Computed values

Task: estimate the HSE result for Tl3Pb2UTe6 [C2/m].
Answer: theoretical electronic band gap 0.7 eV

Task: estimate the revPBE+D3 result for Gd₄GaSbS₉ [Aea2].
Answer: local spin moment on Gd 6.88 μB

Task: estimate the r2SCAN+rVV10 result for hexagonal Ti₂GaC (10-10) on a monoclinic Al₂O₃ (100) substrate.
Answer: minimum atom–atom distance between film and substrate 2.16 Å and interface dipole barrier 1.25 eV

Q: What does GGA-PBEsol give for MnN [I4/mmm] ((001) in-plane biaxial strain of +2%)?
A: The atomic volume is 9 Å³ per atom.

Q: What does r2SCAN+rVV10 with HSE06 band edges give for Co at the Mg position (Co_Mg) in MgCdTe₂ [Pmc2₁]?
A: The free-to-bound emission linewidth at 300 K (hole capture in charge state -1) is 0.24 eV.

Task: estimate the r²SCAN result for CaPt₃Ga₄ [P4/mmm] (same cell size and shape as SrPt₃Ga₄).
Answer: theoretical electronic band gap 0.0 eV

Q: What does vdW-DF-cx give for alpha-Li2IrO3 [C2/m]?
A: The ΔHf is -1.5 eV atom⁻¹.

Q: What does r²SCAN give for MgRu₂Sn [Fm-3m]?
A: The mean Bader effective charge QB of Mg is 1.60 e, the mean Bader effective charge QB of Ru is -0.99 e and the mean Bader effective charge QB of Sn is 0.39 e.

Q: What does r²SCAN give for V5Mn4Ru [P4/mmm]?
A: The mean atoms-in-molecules (AIM) basin volume for V is 11.1 Å^3, the mean atoms-in-molecules (AIM) basin volume for Mn is 14.7 Å^3 and the mean atoms-in-molecules (AIM) basin volume for Ru is 18.4 Å^3.

Task: estimate the MACE-MPA-0 (machine-learned potential) result for Pb₂CdSnSe₂S₂ [P2/m] ((2+2) SL).
Answer: ΔHf -0.5 eV atom⁻¹

Q: What does r²SCAN give for MoNiAs [P-62m]?
A: The ΔHf is -0.2 eV atom⁻¹.

Q: What does r²SCAN give for BaGe₂F₆ [C2/c]?
A: The energy separation ΔE to the next valence band is 0.11 eV.

Task: estimate the AM05 result for CeRh₃ [Pm-3m].
Answer: net spin moment 0.0 μB/atom

Task: estimate the r²SCAN result for La₄Al₂O₉ [P2₁/c].
Answer: energy above the convex hull 12 meV per atom, cohesive energy of the solid 6.86 eV atom⁻¹ and crystal density 5.28 g/cm³

Q: What does r²SCAN give for Au₅Sn [P-1]?
A: The imaginary part of the interband dielectric function at 0.5 eV is 70, the imaginary part of the interband dielectric function at 0.75 eV is 58, the imaginary part of the interband dielectric function at 1 eV is 46, the imaginary part of the interband dielectric function at 1.25 eV is 30, the imaginary part of the interband dielectric function at 1.5 eV is 22 and the imaginary part of the interband dielectric function at 2 eV is 12.

Task: estimate the r²SCAN result for ZrTaAs [Pnma].
Answer: mean Bader effective charge QB of Zr 1.31 e, mean Bader effective charge QB of Ta 0.33 e and mean Bader effective charge QB of As -1.64 e

Task: estimate the r²SCAN result for ScGaAl₂O₆ [P-3m1] (+1.5% [0001] uniaxial strain).
Answer: mean lateral strain ε_lat -0.362 %

Q: What does HSE06 with spin–orbit coupling give for p-type conduction in Rb₂CdO₂ [Pbcn] (remark: The holes are so heavy that they may hop rather than move in bands, which the calculation assumes)?
A: The thermopower at 900 K for a doping level of 1e+18 cm⁻³ is 870 μV K⁻¹, the thermopower at 900 K for a doping level of 1e+19 cm⁻³ is 672 μV K⁻¹, the thermopower at 900 K for a doping level of 1e+20 cm⁻³ is 474 μV K⁻¹ and the thermopower at 900 K for a doping level of 1e+21 cm⁻³ is 276 μV K⁻¹.

Q: What does r2SCAN+rVV10 with HSE06 band edges give for Nb at the Zr position (Nb_Zr) in Cu₂ZrTe₃ [C2/m] (defect formation energy minimized over growth conditions)?
A: The ΔEf(q = +1) with the Fermi energy at the VBM is 0.55 eV, the ΔEf(q = 0) with the Fermi energy at the VBM is 0.67 eV, the ΔEf(q = -1) with the Fermi energy at the VBM is 1.27 eV and the ΔEf(q = -2) with the Fermi energy at the VBM is 2.19 eV.

Task: estimate the r²SCAN result for the (001) surface of Ta5Nb4Fe [P4/mmm] (ending in Ta over Nb, Ta, Nb and Ta and, on the other side, ending in Nb over Ta, Nb and Ta).
Answer: surface energy averaged over both terminations 2.62 J/m² and directionally averaged mean tensile surface stress f 1.6 N/m

Task: estimate the r²SCAN result for Cd at the Pd position (Cd_Pd) in Hf₂PdCu₂ [P4/mbm] (1-in-6 replacement).
Answer: a 6.886 Å, unit cell dimension c 3.462 Å, average distance from the dopant site to its 4 nearest neighbors 2.721 Å and ΔV/V (per-atom volumes) 1.194 %

Task: estimate the HSE result for a pair made of a N vacancy and Ti at the Si position (V_N–Ti_Si) in beta-Si₃N₄ [P6₃/m].
Answer: binding energy of the complex ((Ti_Si–V_N)³⁺ formed from Ti_Si⁰ + V_N³⁺, positive = bound) 0.53 eV, binding energy of the complex ((Ti_Si–V_N)⁺ formed from Ti_Si⁰ + V_N⁺, positive = bound) 1.00 eV, binding energy of the complex ((Ti_Si–V_N)⁰ formed from Ti_Si⁰ + V_N⁰, positive = bound) 1.98 eV, binding energy of the complex ((Ti_Si–V_N)⁻ formed from Ti_Si⁰ + V_N⁻, positive = bound) 2.15 eV, binding energy of the complex ((Ti_Si–V_N)²⁻ formed from Ti_Si⁻ + V_N⁻, positive = bound) 1.81 eV and binding energy of the complex ((Ti_Si–V_N)³⁻ formed from Ti_Si⁻ + V_N²⁻, positive = bound) 1.30 eV

Task: estimate the r2SCAN+U result for CdFeSnO4 [Imma].
Answer: zz component of the Cd electric-field-gradient tensor in its principal axis system 1.81 ×10²¹ V/m², asymmetry parameter η of the Cd EFG tensor 0.58, zz component of the Fe electric-field-gradient tensor in its principal axis system 16.9 ×10²¹ V/m², asymmetry parameter η of the Fe EFG tensor 0.42, zz component of the Sn electric-field-gradient tensor in its principal axis system -8.89 ×10²¹ V/m² and asymmetry parameter η of the Sn EFG tensor 0.92

Q: What does r2SCAN+D4 give for InSbTe3 [R3m] (+4.5% shear strain between [1-100] and [0001])?
A: The E(ε) − E(0) is 0.815 meV per atom and the τ is 0.172 GPa.

Q: What does r2SCAN+rVV10 give for Cs₂TeBr₂F₄ [I4/mmm]?
A: The ΔHf is -2.2 eV atom⁻¹.

Task: estimate the r2SCANh result for Be₂AlPN₄ [I-42m].
Answer: theoretical direct band gap 5.04 eV, crystal density 3.29 g/cm³ and decomposition energy (negative if stable) -4 meV per atom

Task: estimate the PET-OMAD-S (machine-learned potential) result for Sr₂HfS₄ [Pbam] (-0.5% [010] uniaxial strain).
Answer: atomic volume 24 Å³ per atom

Task: estimate the r2SCAN+rVV10 with HSE06 band edges result for Fe (110) bonded to YVO₄ (100).
Answer: n-SBH 0.42 eV

Task: estimate the r²SCAN result for SrIr₂GeAs [I4mm].
Answer: zz component of the Sr electric-field-gradient tensor in its principal axis system -3.45 ×10²¹ V/m², asymmetry parameter η of the Sr EFG tensor 0.00, modulus of the strontium nuclear quadrupole coupling e²Qq/h 25.5 MHz, highest Sr NQR frequency 4.25 MHz, zz component of the Ge electric-field-gradient tensor in its principal axis system 1.40 ×10²¹ V/m² and asymmetry parameter η of the Ge EFG tensor 0.00

Task: estimate the r²SCAN result for BaZn(CO₃)F₂ [P6₃/m].
Answer: mean Bader effective charge QB of Ba 1.73 e, mean Bader effective charge QB of Zn 1.42 e, mean Bader effective charge QB of C 2.38 e, mean Bader effective charge QB of O -1.30 e and mean Bader effective charge QB of F -0.82 e

Task: estimate the HSE result for P on Si's site next to interstitial Ni in diamond cubic Si [Fd-3m].
Answer: magnetic moment (q = +1) 0 μB and magnetic moment (q = 0) 1 μB

Q: What does HSE give for Ti at the In position (Ti_In) in melt-quenched amorphous O₀.₆In₀.₄ (site-averaged) (remark: this method missed its lab check; a learned potential made the glass; only 1 of 6 sites gave a value)?
A: The vertical level position in the gap measured from EV, charge change 0 to +1 is 1.86 eV and the vertical trap depth below the conduction band edge for q = 0 → +1 is 0.23 eV.